Computed values

compound	space group	method	unit cell volume (5 atoms) [Å³]	volume per atom [Å³]
TiCuAl3	P3m1, No. 156	EAM (force field)	87.90	17.58